DFT results

Q: What does HSE give for the (210) surface of K3AuO (Pm-3m) (ending in half a plane of KAu over K2O, from the bulk band edges)?
A: The valence band maximum below the vacuum level is 3.14 eV.

Q: What does r2SCAN+rVV10 give for the (11-20) face of rhombohedral ordered Mg0.5Zn0.5Te (R3m, no. 160) (MgZnTe2-terminated, with MgZnTe2 beneath, from the bulk band edges)?
A: The valence band maximum below the vacuum level is 5.68 eV.

Experiment gives AlN (P63mc) a surface ionisation energy of 9.5 eV (air-exposed epitaxial film, unchanged after sputter and anneal, synchrotron ARUPS).
Task: estimate the r²SCAN result for the (010) face of orthorhombic AlN (Cmc21, no. 36).
Answer: valence band maximum below the vacuum level 5.90 eV

Q: What does HSE give for the (10-11) face of trigonal CaCl2·6H2O (P321, no. 150) (H-terminated, with H, O and H beneath, from the bulk band edges)?
A: The valence band maximum below the vacuum level is 7.59 eV.

Task: estimate the HSE result for the (010) face of orthorhombic Tb3InS6 (Pnnm, no. 58) (Tb-terminated, with S and S beneath, from the bulk band edges) (remark: 4f levels left out).
Answer: valence band maximum below the vacuum level 5.40 eV

Q: What does r2SCAN+U give for the (11-1) face of thortveitite-type Mn2P2O7 (terminated by a half-occupied layer of O, with O and Mn beneath, from the bulk band edges)?
A: The valence band maximum below the vacuum level is 6.74 eV.

Task: estimate the HSE result for the (11-20) face of hexagonal La3BeVS7 (P63, no. 173) (La-terminated, with LaS2 beneath, from the bulk band edges).
Answer: valence band maximum below the vacuum level 4.45 eV

Q: What does HSE give for the (10-10) face of trigonal La6FeGe2S14 (P3, no. 143) (terminated by a half-occupied layer of Fe, with S beneath, from the bulk band edges)?
A: The valence band maximum below the vacuum level is 5.44 eV.

Task: estimate the HSE result for the (110) face of monoclinic PdP2 (C2/c, no. 15) (Pd-terminated, with P beneath, from the bulk band edges).
Answer: valence band maximum below the vacuum level 4.84 eV

Q: What does HSE give for the (101) face of monoclinic Ca2PtRhO6 (C2/m, no. 12) (terminated by 2 O, with O beneath, from the bulk band edges)?
A: The valence band maximum below the vacuum level is 6.69 eV.

Task: estimate the r²SCAN result for the (0001) face of trigonal Ba4Ta2O9 (P-3c1, no. 165).
Answer: valence band maximum below the vacuum level 2.00 eV

Task: estimate the HSE result for the (10-11) surface of In2BP3O12 (P63/m) (ending in half a plane of O over P, from the bulk band edges).
Answer: valence band maximum below the vacuum level 9.20 eV